Sr$_{2}$Rh$_{4}$InAs$_{3}$ (P-4m2); r2SCAN; calculated energy band gap: 0.00 eV
CdAl$_{2}$SeTe$_{3}$ (P1), +1.5% uniaxial strain along [010]; vdW-DF-cx; calculated energy band gap: 1.59 eV
YNiAs (P-6m2); HSE06; calculated energy band gap: 0.00 eV
RhZn$_{2}$Ga (P6$_{3}$/mmc); r2SCAN; calculated energy band gap: 0.00 eV
hexagonal antiperovskite Ba$_{3}$SbN (P6$_{3}$/mmc); G0W0 with spin-orbit coupling; calculated energy band gap: 1.41 eV
Ti$_{2}$V$_{3}$P$_{5}$ (P6$_{3}$/mmc); r²SCAN+rVV10; calculated energy band gap: 0.00 eV
Co3Ni2Ag3 (Cmmm); N12; calculated energy band gap: 0.00 eV
La$_{3}$Cu$_{2}$Zn (P4/mmm); rev-vdW-DF2; calculated energy band gap: 0.00 eV
Pt$_{2}$CoGa (I4/mmm); r2SCAN; calculated energy band gap: 0.00 eV
SnGe$_{2}$S$_{6}$ (C2/c); HSE06; calculated energy band gap: 2.81 eV
C18H18O (P21); HSE06; calculated energy band gap: 3.49 eV
Ag3Sb (Pmm2); r2SCAN; calculated energy band gap: 0.00 eV; vs measured: Ag3Sb (phase not stated): band gap 0 eV (metallic, no gap)
NbS$_{2}$Cl$_{2}$ (C2/m); HSE06; calculated energy band gap: 2.40 eV; vs measured: band gap 1.89 eV (single crystal, 298 K, indirect, optical absorption)
Sc$_{3}$CoAg$_{2}$ (P4/mmm), +2.25% biaxial strain in the (001) plane; LDA; calculated energy band gap: 0.00 eV
PbBrI (R-3m), +2% biaxial strain in the (0001) plane, other dimensions held; r²SCAN-L; calculated energy band gap: 2.38 eV
Hg$_{2}$Al$_{3}$GaTe$_{8}$ (C2); HSE06; calculated energy band gap: 1.88 eV
TlHIBr (R3m); HSE06; calculated energy band gap: 3.93 eV
Rh2AuIn (P4/mmm); HSE06; calculated energy band gap: 0.00 eV
zinc selenite (Pnma); DD-r²SCANH with spin-orbit coupling; calculated energy band gap: 6.15 eV
Ca$_{2}$Ag$_{2}$IrO$_{6}$ (C2/m); HSE06; calculated energy band gap: 1.34 eV
EuNiSbH (P3m1); HSE06; calculated energy band gap: 0.00 eV
Au$_{2}$AlGaO$_{4}$ (R-3m); HISS; calculated energy band gap: 2.13 eV
AgSbF6 (Fm-3m); HSE06; calculated energy band gap: 3.56 eV
potassium aluminium hydride (I4$_{1}$/a); HSE06; calculated energy band gap: 5.85 eV